compound  symmetry  case  theory  remark  result
bismuth aluminum oxide BiAlO4  Cmmm  (010) surface, O termination above BiAlO2  r2SCAN  -  tensile surface stress averaged over directions 2.4 N/m
Cd4OS3  Pmn21  -  r2SCAN  -  hole mass (along a) 0.67 m_e; hole mass (along b) 1.9 m_e; hole mass (along c) 2.3 m_e
Al4(P2S6)3  C2  -  r2SCAN+rVV10  -  shear modulus 21.8 GPa; Young's modulus 53.7 GPa; Poisson ratio 0.23; density 2.52 g/cm³; hydrostatic bulk modulus 26.1 GPa; universal anisotropy index 5.6
Ir-Ni compound Ir4Ni5  I4/mmm  (110) surface, 22.0 Å thick  HSE03  doubtful: it includes the strain energy of another functional's geometry  surface energy 2.63 J/m²
Mn4Fe2GeSi  P-4m2  -  r2SCAN  -  bulk modulus 114 GPa
potassium manganese vanadium fluoride KMnVF6  P312  -  rev-vdW-DF2+U  -  largest spin moment on one atom 4.690 μB
cobalt beryllium germanide Co4Be2Ge3  R-3m  -  r2SCAN  -  formation energy -0.12 eV per atom
In2Al2PAs3  P-4m2  +1% biaxial strain in the (110) plane  PBEsol+D4  -  lowest optical phonon at the zone centre (negative if imaginary) 53.92 cm⁻¹
amorphous Si50B22Y18Al10 oxide  -  -  r2SCAN+rVV10  a learned potential made the glass  mean Born charge (Al) 2.69 e; mean Born charge (B) 2.22 e; mean Born charge (O) -1.72 e; mean Born charge (Si) 3.24 e; mean Born charge (Y) 3.54 e
Be2GeSiP4  I-4  -  r2SCAN  without LO-TO splitting  highest zone-center phonon frequency 601 cm⁻¹
Na3Pa2ZrSe6  C2/m  -  r2SCAN  -  volume 25.0 Å³ per atom
magnesium zinc germanide MgZnGe  Pnma  -  r2SCAN  -  volume 17.6 Å³ per atom
rubidium lithium neptunium bromide RbLiNpBr6  P-31c  -  r2SCAN+U  -  formation energy -1.76 eV per atom
Rb2Sc(IO3)6  R-3  -  r2SCAN  -  states at the Fermi level 0.35 per eV per atom
FeGa2Se3S  P1  -  r2SCAN  -  mean electron effective mass 2.70 electron masses
Hf-Fe-Ir-In compound HfFeIrIn  F-43m  -  r2SCAN  -  states at Fermi level with spin-orbit coupling 0.46 per eV per atom
HgC4N2H4Cl2  Imma  -  r2SCAN+rVV10  elastically unstable  density 3.50 g/cm³
barium lutetium chromium sulfide Ba3LuCrS6  R-3c  -  r2SCAN+rVV10  -  net magnetic moment 0.00 μB per atom
YInPo2  R-3m  -  r2SCAN+rVV10  -  mean Bader charge (Y) 1.76 e; mean Bader charge (In) 0.49 e; mean Bader charge (Po) -1.13 e
CoNbO3  R-3  -  r2SCAN  not the ground state; without LO-TO splitting  highest zone-center phonon frequency 605 cm⁻¹
Sc2FeC2  C2/m  (001) surface, 10.8 Å film  SevenNet-l3i5 (machine-learned potential)  -  surface energy 1.81 J/m²
CaZrSi2O7  C2  -  r2SCAN  -  static dielectric constant 11.1
rubidium silver bromide Rb2AgBr3  Pnma  -  r2SCAN+rVV10  -  energy above hull 0.0 meV/atom; cohesive energy 3.03 eV/atom; density 4.24 g/cm³
Sc5Ag4Al  P4/mmm  (110) surface, 9.6 Å film  PBEsol  -  density of states within about 0.2 eV of the Fermi level 1.025 states/eV per atom